Calculated properties

H3CO–Si–Si–NH2 dimers at −2% strain was studied in r2SCAN ΔSCF with a full core hole, where its Si 2p XPS shift of the left-hand atom equals 0.82 eV and its Si 2p core-level shift of the right atom equals 0.58 eV. the Si dimer terminated by F on the left atom and H on the right at a strain of +2% was studied in Quantum ESPRESSO (PBE, equivalent core), where its Si 2p XPS shift of the left-hand atom equals 1.03 eV and its Si 2p core-level shift of the right atom equals 0.10 eV. the Si dimer terminated by H on the left atom and CH3 on the right at a strain of +1% was studied in VASP (PBE, half hole), where its Si 2p XPS shift of the left-hand atom equals 0.25 eV.